First-principles data

With DFT-r2SCAN, we obtain for K4CuO4 (Cm, #8) a largest atomic magnetic moment of 0.40 Bohr magnetons, a μ_0M_s of 0.07 T and a magnetic energy difference ΔE = E_other − EFM (lowest-energy other order) of 0.0 meV per magnetic atom.

With DFT-r2SCAN, we obtain for SrNd3ON3 (P4/mmm, #123) (temperature: 600, doping: 20) an electron conductivity effective mass m*c (n = 10²⁰ cm⁻³, T = 600 K) of 0.27 m0, a complexity factor Nv*K* at an electron doping level of 10²⁰ cm⁻³ and T = 600 K of 1.6, an n-type PF_max (best axis, 600 K, τ = 10 fs) of 24.4 μW/(cm K²), a hole m*_cond at p = 10²⁰ cm⁻³ and 600 K of 0.54 m0, a Fermi surface complexity factor at 600 K for a hole concentration of 10²⁰ cm⁻³ of 4.2 and a doping-optimized p-type power factor along the most favorable axis at 600 K for a 10 fs scattering time of 83.4 μW/(cm K²).

With DFT-PBEsol, we obtain for Br substituting for Se (site 1 of 2) in Zn2SeTe (P2) (1 in 6) an energy of substitution of 0.71 eV.

With r2SCAN+rVV10, we obtain for Rb2CuTaSe4 (Fddd, #70) a mass per unit volume of 5.02 g/cm^3, a decomposition energy (negative if stable) of -11 meV per atom and a cohesive energy of 4.23 eV/atom.

With VASP (PBEsol with hybrid band edges), we obtain for WS2 doped to 10^20.7 cm⁻³ with niobium and grown at 1100 °C with the anion chemical potential a fraction 0.9 of the way from the anion-poor to the anion-rich limit (remark: in holes, at the solubility limit) a base-10 logarithm of the doping limit per cm³ of 20.57.

With DFT-HSE06, we obtain for Sr2AlSbO6 (P4/mmm, #123) a mean atomic volume of 11.8 Å³/atom.

Calculations on Mg2Pt2TiMnO8 (C2/m, #12) with PET-OMat-S (machine-learned potential) yield an isotropic shear modulus μ (Hill approximation) of 38.94 GPa, a Young's modulus E in the Hill approximation of 105.1 GPa, a maximum zone-centre vibrational frequency of the computational cell of 674.8 cm⁻¹, a Poisson's ratio (Voigt–Reuss–Hill average) of 0.349, a longitudinal sound velocity vl (polycrystalline) of 5.160 km/s and a S-wave velocity of the polycrystalline material of 2.482 km/s.

Calculations on YScAl2N4 (P4mm, #99) with DFT-PBEsol yield a softest optical mode frequency at q = 0 (negative if unstable) of -196.7 cm⁻¹.